Simulation summary

## TlSnSbBr6 [P312]
PBEsol results
cell volume V (Z = 1): 330.4 Å³

## triclinic ZnMg3Cd2S6 [P1, No. 1]
HSE06 results
cell volume V (12 atoms): 277.0 Å³

## tetragonal Cu2ScAlO2Te2 [P4mm, No. 99]
MACE-MPA-0 (machine-learned potential) results
cell volume V (Z = 1): 138.6 Å³
volume per atom: 17.32 Å³

## monoclinic SnGe3Te4 [Cm, No. 8]
PET-OMat-S (machine-learned potential) results
cell volume V: 474.9 Å³
number of formula units Z: 2

## rhombohedral Ga4As3 [R-3m, No. 166]
PET-OMat-S (machine-learned potential) results
cell volume V (hexagonal axes): 419.9 Å³
number of atoms in the cell: 21

## orthorhombic Zr2BaSrO6 [Amm2, No. 38]
rigid-ion Morse (force field) results
remark: doubtful
cell volume V: 291.6 Å³
number of formula units Z: 2
volume per atom: 14.58 Å³

## Fe2CoGa [F-43m]
rVV10 results
cell volume V: 189.8 Å³
number of formula units Z: 4

## PbZrO3 [P4mm]
PBE results
cell volume V: 74.38 Å³
number of formula units Z: 1
volume per atom: 14.88 Å³

## CaLaN4 [P4/mmm]
r2SCAN results
cell volume V: 82.98 Å³
number of formula units Z: 1

## HgMg7Te8 [Pm]
r2SCAN results
cell volume V: 542.8 Å³
number of atoms in the cell: 16
volume per atom: 33.93 Å³

## ZrFe2SiP [I4mm]
r2SCAN results
cell volume V (10 atoms): 131.5 Å³
volume per atom: 13.15 Å³

## trigonal NbSi4C5 [P3m1, No. 156]
OFR2 results
cell volume V (10 atoms): 111.9 Å³